Simulation summary

Task: estimate the LDA result for GaBN2 (P-4m2).
Answer: volume of the unit cell (4 atoms) 33.44 Å³

Q: What does r²SCAN+U+rVV10 give for RbTl2MoBr8 (P2/m)?
A: The volume of the unit cell is 393.2 Å³ and the number of atoms in the cell is 12.

Task: estimate the r2SCAN result for Sr2SnSiN4 (P2_1).
Answer: volume of the unit cell 238.4 Å³, number of formula units Z 2 and volume per atom 14.90 Å³

Q: What does r²SCAN+rVV10 give for PrH2 (Fm-3m)?
A: The volume of the unit cell (Z = 4) is 170.0 Å³.

Q: What does OFR2 give for LuZr3N4 (Pm-3m)?
A: The volume of the unit cell (8 atoms) is 97.06 Å³.

Task: estimate the PET-OMAD-S (machine-learned potential) result for Au2Sn2Sb (Cmc2_1).
Answer: volume of the unit cell 524.7 Å³, number of atoms in the cell 20 and volume per atom 26.23 Å³

Task: estimate the r2SCAN result for Mg11BeB18O39 (P3m1).
Answer: volume of the unit cell (Z = 1) 616.9 Å³

Task: estimate the MACE-MPA-0 (machine-learned potential) result for La4Se3S2O2 (Amm2).
Answer: volume of the unit cell 550.4 Å³ and number of formula units Z 2

Q: What does PBE give for Nb5Pt6Sn6 (C222)?
A: The volume of the unit cell is 743.6 Å³ and the number of formula units Z is 2.

Q: What does PBEsol give for Hg2Al (P21/m)?
A: The volume of the unit cell is 127.0 Å³, the number of atoms in the cell is 6 and the volume per atom is 21.16 Å³.

Q: What does PBEsol give for SnO2 (Pccn)?
A: The volume of the unit cell is 430.4 Å³ and the number of atoms in the cell is 24.

Task: estimate the GFN1-xTB (tight binding) result for AlGaAs2 (Cm).
Answer: volume of the unit cell 182.4 Å³, number of formula units Z 2 and volume per atom 22.81 Å³

Q: What does r2SCAN give for Nb5As3 (Pnma)?
A: The volume of the unit cell is 1092 Å³ and the number of formula units Z is 8.

Q: What does r²SCAN+rVV10 give for La3BiTe6 (Cmc2_1)?
A: The volume of the unit cell is 1484 Å³ and the number of formula units Z is 4.

Q: What does r2SCAN give for Cu2GaBS4 (I-4)?
A: The volume of the unit cell (16 atoms) is 260.0 Å³ and the volume per atom is 16.25 Å³.

Q: What does LDA give for AuGa2 (Fm-3m)?
A: The volume of the unit cell is 221.1 Å³, the number of formula units Z is 4 and the volume per atom is 18.42 Å³.

Q: What does PBE give for PbFI (P4/nmm)?
A: The volume of the unit cell is 178.1 Å³, the number of formula units Z is 2 and the volume per atom is 29.68 Å³.

Task: estimate the r²SCAN+rVV10 result for B4AsP3 (Pmn2_1).
Answer: volume of the unit cell (16 atoms) 193.3 Å³

Task: estimate the optPBE-vdW result for MgAg4Zn2Ga (P4/mmm).
Answer: volume of the unit cell 137.9 Å³ and number of atoms in the cell 8

Task: estimate the r2SCAN result for hexacelsian (BaAl2Si2O8) (P-3).
Answer: volume of the unit cell 190.2 Å³ and number of atoms in the cell 13

Task: estimate the MACE-MPA-0 (machine-learned potential) result for LaScSi2O7 (C2).
Answer: volume of the unit cell 287.4 Å³ and number of formula units Z 2

Task: estimate the r²SCAN+SOC result for NaBaAgSnSe4 (I-4).
Answer: volume of the unit cell (Z = 2) 467.5 Å³

Q: What does r2SCAN give for Al4AsPS3 (P-6m2)?
A: The volume of the unit cell is 174.3 Å³ and the number of formula units Z is 1.

Q: What does r²SCAN+rVV10 give for La3SiN (Pnma)?
A: The volume of the unit cell is 498.2 Å³ and the number of atoms in the cell is 20.